Calculated properties

HfNiIrZn (I-4m2); r2SCAN; EFG asymmetry parameter η at the Hf site: 0.00; Ni-site V_zz: -0.63 ×10²¹ V/m²; EFG asymmetry parameter η at the Ni site: 0.00
Ba4AgBi3O12 (Im-3m); r2SCAN; EFG asymmetry parameter η at the Bi site: 0.00; abs(C_Q) for Bi: 362 MHz; position of the highest-frequency peak in the bismuth NQR spectrum: 60.4 MHz
TlCu3S3 (Pm-3n); r2SCAN; EFG asymmetry parameter η at the S site: 0.00; abs(C_Q) for S: 15.0 MHz; position of the highest-frequency peak in the sulfur NQR spectrum: 7.50 MHz
Ba1 In2 Ir1 Zn1 (P4/mmm, No. 123); r2SCAN; EFG asymmetry parameter η at the Ba site: 0.00; Zn-site V_zz: -15.0 ×10²¹ V/m²; EFG asymmetry parameter η at the Zn site: 0.00
La9 Mg2 Y1 (P4/mmm, No. 123); r2SCAN; EFG asymmetry parameter η at the Mg site: 0.00
Ag3 F12 Na4 Rb1 (Im-3, No. 204); r2SCAN; EFG asymmetry parameter η at the Ag site: 0.21; F-site V_zz: 13.8 ×10²¹ V/m²; EFG asymmetry parameter η at the F site: 0.07
Co1 Mn2 Pt9 (P4/mmm, No. 123); r2SCAN; EFG asymmetry parameter η at the Co site: 0.00
IrPtB (P21/m); r2SCAN; EFG asymmetry parameter η at the B site: 0.01
Ce1 F8 Na3 (Pm-3m, No. 221); r2SCAN; EFG asymmetry parameter η at the F site: 0.00
Cl6 K1 Li2 Sb1 (R-3, No. 148); r2SCAN+rVV10; EFG asymmetry parameter η at the Sb site: 0.00; abs(C_Q) for Sb: 12.8 MHz; position of the highest-frequency peak in the antimony NQR spectrum: 3.84 MHz; Cl-site V_zz: 8.83 ×10²¹ V/m²; EFG asymmetry parameter η at the Cl site: 0.12; abs(C_Q) for Cl: 17.4 MHz
Ag3 F12 Li4 Rb1 (Im-3, No. 204); r2SCAN; EFG asymmetry parameter η at the Ag site: 0.04; F-site V_zz: 12.9 ×10²¹ V/m²; EFG asymmetry parameter η at the F site: 0.21
Ba3 Ca1 Sr1 (Cmcm, No. 63); r2SCAN; EFG asymmetry parameter η at the Sr site: 0.58; EFG asymmetry parameter η at the Ca site: 0.52